rhombohedral sodium azide, -1.6% biaxial strain in the (0001) plane | DFT-LDA | elastic strain energy: 0.965 meV per atom | avg. in-plane stress (+ = tension): -0.746 GPa
Al1 B2 N2 P1 (space group P3m1), +1.5% biaxial strain in the (0001) plane | r²SCAN | elastic strain energy: 6.066 meV per atom | avg. in-plane stress (+ = tension): 6.908 GPa
ordered Sn₀.₅Ge₀.₂₅Si₀.₂₅ (space group P4̄m2), +3.6% biaxial strain in the (001) plane, other dimensions held | SevenNet-l3i5 (machine-learned potential) | elastic strain energy: 24.94 meV per atom | avg. in-plane stress (+ = tension): 3.619 GPa
ordered Sc₀.₅In₀.₅N (space group R3̄m), +3.6% shear strain between [0001] and [1-100] | GGA-PBE | elastic strain energy: 3.767 meV per atom | shearing stress: 2.714 GPa
CaF2 (space group Fm-3m), -0.5% biaxial strain in the (001) plane | PET-OMat-S (machine-learned potential) | elastic strain energy: 0.385 meV per atom | avg. in-plane stress (+ = tension): -0.889 GPa
tetragonal BaCu₂S₂, +3% biaxial strain in the (001) plane, other dimensions held | AM05 | elastic strain energy: 16.28 meV per atom | avg. in-plane stress (+ = tension): 4.335 GPa
ordered Ge₀.₆₂₅Sn₀.₃₇₅ (space group P3m1), -2.4% uniaxial strain along [0001] | PET-OMat-S (machine-learned potential) | elastic strain energy: 5.051 meV per atom | uniaxial normal stress (compression negative): -2.350 GPa
cubic cadmium monosulfide (space group F4̄3m), -1% biaxial strain in the (111) plane | DFT-LDA | elastic strain energy: 1.585 meV per atom | avg. in-plane stress (+ = tension): -1.043 GPa
HgZn4S3Se2 (space group Cm), +1% biaxial strain in the (0001) plane | PET-MAD-S 1.6 (machine-learned potential) | elastic strain energy: 1.619 meV per atom | avg. in-plane stress (+ = tension): 1.166 GPa
CuVSSe (space group Pmm2), +1% biaxial strain in the (001) plane | PET-OMat-S (machine-learned potential) | elastic strain energy: 0.708 meV per atom | avg. in-plane stress (+ = tension): 0.570 GPa
anatase (titanium(IV) oxide), +1% biaxial strain in the (001) plane | Buckingham (force field) | elastic strain energy: 2.963 meV per atom | avg. in-plane stress (+ = tension): 4.131 GPa
Cs2PbCl6 (space group Fm-3m), +2.4% biaxial strain in the (001) plane | GGA-PBEsol | elastic strain energy: 1.672 meV per atom | avg. in-plane stress (+ = tension): 0.337 GPa
HgZn3Se2Te2 (space group Pmm2), +1% biaxial strain in the (001) plane, other dimensions held | GGA-PBEsol | elastic strain energy: 1.438 meV per atom | avg. in-plane stress (+ = tension): 1.124 GPa
hexagonal diamond elemental silicon, +0.5% uniaxial strain along [11-20] | MACE-MPA-0 (machine-learned potential) | elastic strain energy: 0.218 meV per atom | uniaxial normal stress (compression negative): 0.677 GPa
BaAlSiH (space group P3m1), -2.4% uniaxial strain along [0001] | revPBE+D3(BJ) | elastic strain energy: 2.136 meV per atom | uniaxial normal stress (compression negative): -1.343 GPa
AlBAs2 (space group P-4m2), +0.5% uniaxial strain along [100] | MACE-MPA-0 (machine-learned potential) | elastic strain energy: 0.149 meV per atom | uniaxial normal stress (compression negative): 0.515 GPa
rutile SnO2 (space group P42/mnm), -2% biaxial strain in the (001) plane | rigid-ion Morse (force field) | elastic strain energy: 12.59 meV per atom | avg. in-plane stress (+ = tension): -8.675 GPa
tetragonal barium metatitanate, +1.6% biaxial strain in the (110) plane, other dimensions held | rigid-ion Morse (force field) (remark: doubtful) | elastic strain energy: 7.875 meV per atom | avg. in-plane stress (+ = tension): 5.889 GPa
zinc-blende aluminum monophosphide, -2% uniaxial strain along [001] | GFN1-xTB (tight binding) | elastic strain energy: 1.746 meV per atom | uniaxial normal stress (compression negative): -1.282 GPa
Al1 Ga2 In1 O6 (space group R3), +3.38% shear strain between [0001] and [11-20] | GGA-PBEsol | elastic strain energy: 2.849 meV per atom | shearing stress: 2.614 GPa
BN (space group P-6m2), -2% biaxial strain in the (0001) plane | rev-vdW-DF2 | elastic strain energy: 25.53 meV per atom | avg. in-plane stress (+ = tension): -23.88 GPa
cristobalite-type BAsO4 (space group I-4), +1.5% biaxial strain in the (001) plane, other dimensions held | PBE+D3(BJ) | elastic strain energy: 1.264 meV per atom | avg. in-plane stress (+ = tension): 1.522 GPa
Ruddlesden-Popper distrontium titanate (space group I4/mmm), -1% uniaxial strain along [001] | PET-MAD-S 1.6 (machine-learned potential) | elastic strain energy: 0.923 meV per atom | uniaxial normal stress (compression negative): -2.144 GPa
ordered Cs₀.₇₅Rb₀.₂₅Cl (space group Cmmm), +2% biaxial strain in the (001) plane, other dimensions held | GGA-PBE | elastic strain energy: 2.865 meV per atom | avg. in-plane stress (+ = tension): 0.719 GPa
Nb (columbium), -3% uniaxial strain along [110] | GFN1-xTB (tight binding) | elastic strain energy: 4.900 meV per atom | uniaxial normal stress (compression negative): -3.145 GPa
Al1 As1 In1 P1 (space group P3m1), +1.2% biaxial strain in the (0001) plane | PET-MAD-S 1.6 (machine-learned potential) | elastic strain energy: 3.247 meV per atom | avg. in-plane stress (+ = tension): 1.760 GPa
ScGaN2 (space group P3m1), +3% biaxial strain in the (0001) plane | GGA-PBE | elastic strain energy: 15.43 meV per atom | avg. in-plane stress (+ = tension): 5.925 GPa
ordered ZnS₀.₅Te₀.₅ (space group R3m), +1.5% biaxial strain in the (0001) plane | MACE-MPA-0+D3(BJ) (machine-learned potential) | elastic strain energy: 3.586 meV per atom | avg. in-plane stress (+ = tension): 1.592 GPa
ordered Mg₀.₅Zn₀.₅O (space group R3̄m), +1.5% biaxial strain in the (11-20) plane, other dimensions held | GGA-PBEsol | elastic strain energy: 4.966 meV per atom | avg. in-plane stress (+ = tension): 5.781 GPa
AlSb (aluminium antimonide), +3% biaxial strain in the (110) plane | GGA-PBE | elastic strain energy: 16.98 meV per atom | avg. in-plane stress (+ = tension): 2.912 GPa
ceria (CeO2) (space group Fm-3m), +2% biaxial strain in the (001) plane, other dimensions held | SevenNet-0 (machine-learned potential) | elastic strain energy: 13.47 meV per atom | avg. in-plane stress (+ = tension): 7.702 GPa
Au2In (space group Amm2), +1.5% biaxial strain in the (001) plane | GGA-PBE (remark: doubtful) | elastic strain energy: 1.983 meV per atom